DFT results

1. silver gallium aluminum oxide Ag2GaAlO4 (P-3m1), p-type carriers: HSE06 with spin–orbit coupling Seebeck coefficient at 900 K and a carrier concentration of 1e+18 cm⁻³ 864 μV/K, Seebeck coefficient at 900 K and a carrier concentration of 1e+19 cm⁻³ 665 μV/K, Seebeck coefficient at 900 K and a carrier concentration of 1e+20 cm⁻³ 467 μV/K, Seebeck coefficient at 900 K and a carrier concentration of 1e+21 cm⁻³ 267 μV/K
2. zinc tantalum nitride Zn2TaN3 (Cmc2_1), gap: G0W0: MPB, on r²SCAN with the gap of G0W0 from r²SCAN minimum wavelength for anomalous GVD in a waveguide 585 nm
3. barium gallium oxide BaGa4O7 (P6_3/m), (10-11)-oriented surface, outermost layer half a plane of O, subsurface Ba (out of BaO2), 2 O (out of BaO2), Ga, Ga, O, half a plane of O and Ga: r2SCAN γ_surf 1.32 J/m^2
4. lutetium titanium oxide LuTiO3 (Cc): r²SCAN+U stiffness matrix element C46 -0.7 GPa